formula	space group	system	functional	remark	result
Na(110)/TaN(001) (rock salt structure)	-	-	r²SCAN+rVV10	-	contact angle 0 degrees; spacing 2.36 Å
La0.5Y0.5Sc0.75In0.25O3/BaSnO3 on La0.5Y0.5Sc0.75In0.25O3(001)	-	-	a dielectric-dependent hybrid+SOC	this method failed a lab check: barrier for electrons	electron barrier from the first layer into the second -3.576 eV
Br6Na2Zr	No. 162	-	hybrid DFT (HSE06)	-	theoretical layer band gap 4.20 eV
Li2S4SnZn	No. 7	-	Boltzmann equation in r²SCAN	-	share of the lattice thermal conductivity that is tunnelling between modes at 300 K by the Boltzmann equation in r2SCAN 1.62 %; ratio of the best direction's lattice thermal conductivity to the worst's at 300 K by the Boltzmann equation in r2SCAN 1.28; lattice thermal conductivity in its worst direction at 300 K by the Boltzmann equation in r2SCAN 6.91 W/(m K); mean width of the phonons, as a share of their frequency, in r2SCAN at 300 K 1.2 %; mean lattice thermal conductivity at 300 K by the Boltzmann equation in r2SCAN 7.81 W/(m K)
Al4InSr2Zn3	No. 115	neutral Al vacancy defect (VAl) (site 3 of 3), 30 atoms per supercell	hybrid DFT (HSE06)	-	density of states within about 0.4 eV of the Fermi level 0.321 states/eV per atom
monoclinic HfO2	P21/c	Ca on Hf's site next to N on O's site	DFT (r2SCAN)	-	lowest energy found relative to the nearest pair (charge -3, 3.84 Å apart) -0.41 eV; lowest energy found relative to the nearest pair (charge -3, 4.02 Å apart) -0.38 eV; lowest energy found relative to the nearest pair (charge -3, 4.24 Å apart) -0.40 eV; lowest energy found relative to the nearest pair (charge -3, 4.36 Å apart) -0.43 eV; lowest energy found relative to the nearest pair (charge -3, 4.45 Å apart) -0.38 eV; lowest energy found relative to the nearest pair (charge -3, 4.49 Å apart) -0.24 eV
Rh7Sn3	No. 12	-	TASK	-	density of states within about 0.2 eV of the Fermi level 0.589 states/eV per atom
GaLu5S9	No. 2	substitutional Mg impurity at the Lu site (MgLu), Wyckoff position 2i (0.25, 0.49, 0.01), at the chemical potential limit that most favours the defect	r²SCAN with HSE06 band edges	further charges may be stable	formation energy with Fermi level in mid gap 0.45 eV
ordered BaScAgSe0.5S2.5	No. 8	-	DFT-PBEsol	-	transverse speed of sound in a polycrystal 2.445 km/s; elastic Debye temperature 287.7 K
PSc2Sn	No. 166	-	HISS	-	volume 21.5 Å³ per atom
Ti4V3	No. 11	-	DFT (r2SCAN)	-	shear modulus 42 GPa; Young's modulus 112 GPa
C18H20N6O6	No. 2	-	hybrid DFT (HSE06)	-	theoretical least direct gap 4.11 eV; theoretical band gap with spin-orbit coupling 4.02 eV
Ca2O3Sr	No. 164	self-trapped electron	DFT (r2SCAN)	no self-trapped carrier was found	trapping energy 0.00 eV
Ca5Cu4Mg	No. 12	-	DFT (r2SCAN)	-	plasma frequency 3.88 eV; rms Fermi velocity 5.04 ×10⁵ m/s; resistivity times mean free path 17.6 ×10⁻¹⁶ Ω m²; lowest plasma frequency 3.28 eV; highest plasma frequency 4.42 eV; resistivity times mean free path along best axis 14.1 ×10⁻¹⁶ Ω m²
Cu5GaLa6	No. 65	-	DFT (r2SCAN)	-	states at the Fermi level 0.71 per eV per atom
AlAu6Sr	No. 166	-	DFT (r2SCAN)	-	absorption of a small sphere in water (400 to 700 nm) 21 μm²/μm³; absorption of a small sphere in water (700 to 1350 nm) 4.6 μm²/μm³